[r²SCAN] Li8HgAl2 in R-3m, rhombohedral: unscreened intraband plasma energy = 5.57 eV, smallest eigenvalue of the unscreened plasma frequency tensor = 5.32 eV, lowest plasmon energy = 2.58 eV, optical transparency window width ΔE above the plasmon = 0.00 eV, plasmonic FOM (−Re ε/Im ε) at 633 nm = 3.0, solar-weighted absorptance of an optically thick sample = 25 %
[r²SCAN] Mn5Fe3 in Cmmm: unscreened intraband plasma energy = 2.98 eV, smallest eigenvalue of the unscreened plasma frequency tensor = 2.60 eV, lowest plasmon energy = 8.38 eV, plasmonic FOM (−Re ε/Im ε) at 633 nm = 0.05, solar-weighted absorptance of an optically thick sample = 40 %, visible transmittance T_vis at a film thickness of 10 nm = 16 %
[r²SCAN] Ti3Rh2Cu in P4/mmm, tetragonal: unscreened intraband plasma energy = 3.58 eV, smallest eigenvalue of the unscreened plasma frequency tensor = 1.69 eV, lowest plasmon energy = 12.75 eV, plasmonic FOM (−Re ε/Im ε) at 633 nm = 0.14, solar-weighted absorptance of an optically thick sample = 43 %, visible transmittance T_vis at a film thickness of 10 nm = 35 %
[r²SCAN] Ti3PdAl4 in P4/mmm, tetragonal: unscreened intraband plasma energy = 3.94 eV, smallest eigenvalue of the unscreened plasma frequency tensor = 3.76 eV, lowest plasmon energy = 16.85 eV, plasmonic FOM (−Re ε/Im ε) at 633 nm = 0.09, solar-weighted absorptance of an optically thick sample = 43 %, visible transmittance T_vis at a film thickness of 10 nm = 28 %
[r²SCAN] CoPd4Pt4 in I4/mmm, tetragonal: unscreened intraband plasma energy = 5.81 eV, smallest eigenvalue of the unscreened plasma frequency tensor = 5.70 eV, plasmonic FOM (−Re ε/Im ε) at 633 nm = 0.69, solar-weighted absorptance of an optically thick sample = 26 %, visible transmittance T_vis at a film thickness of 10 nm = 18 %, width of the hyperbolic frequency range = 0.00 eV
[r²SCAN] Y2Pd4AlSn3 in P-4m2, tetragonal: unscreened intraband plasma energy = 4.82 eV, smallest eigenvalue of the unscreened plasma frequency tensor = 3.94 eV, lowest plasmon energy = 13.48 eV, plasmonic FOM (−Re ε/Im ε) at 633 nm = 0.44, solar-weighted absorptance of an optically thick sample = 40 %, visible transmittance T_vis at a film thickness of 10 nm = 40 %
[r²SCAN] U3Ni3Sn4 in I-43d, cubic: unscreened intraband plasma energy = 1.24 eV, lowest plasmon energy = 14.73 eV, solar-weighted absorptance of an optically thick sample = 47 %, visible transmittance T_vis at a film thickness of 10 nm = 28 %, mean interband ε″ (800–2500 nm) = 37
[r²SCAN] Ba3In2Ga3 in P63/mmc: unscreened intraband plasma energy = 2.28 eV, smallest eigenvalue of the unscreened plasma frequency tensor = 1.82 eV, lowest plasmon energy = 10.23 eV, solar-weighted absorptance of an optically thick sample = 47 %, visible transmittance T_vis at a film thickness of 10 nm = 20 %, width of the hyperbolic frequency range = 0.00 eV
[r²SCAN] NiPdGe2 in Pmn2_1, orthorhombic: unscreened intraband plasma energy = 5.01 eV, smallest eigenvalue of the unscreened plasma frequency tensor = 4.50 eV, lowest plasmon energy = 18.10 eV, solar-weighted absorptance of an optically thick sample = 42 %, visible transmittance T_vis at a film thickness of 10 nm = 20 %, width of the hyperbolic frequency range = 0.00 eV
[r²SCAN] Ag2ZrIn in Fm-3m, cubic: unscreened intraband plasma energy = 4.81 eV, lowest plasmon energy = 12.19 eV, onset of interband transitions = 0.40 eV, solar-weighted absorptance of an optically thick sample = 51 %, visible transmittance T_vis at a film thickness of 10 nm = 30 %, mean interband ε″ (800–2500 nm) = 12
[r²SCAN] ScZr2 in C2/m: unscreened intraband plasma energy = 2.75 eV, smallest eigenvalue of the unscreened plasma frequency tensor = 2.31 eV, lowest plasmon energy = 8.93 eV, solar-weighted absorptance of an optically thick sample = 40 %, visible transmittance T_vis at a film thickness of 10 nm = 18 %, width of the hyperbolic frequency range = 0.00 eV
[r²SCAN] Ta5W4Mo in P4/mmm: unscreened intraband plasma energy = 7.62 eV, smallest eigenvalue of the unscreened plasma frequency tensor = 7.17 eV, plasmonic FOM (−Re ε/Im ε) at 633 nm = 0.21, solar-weighted absorptance of an optically thick sample = 35 %, visible transmittance T_vis at a film thickness of 10 nm = 28 %, width of the hyperbolic frequency range = 0.00 eV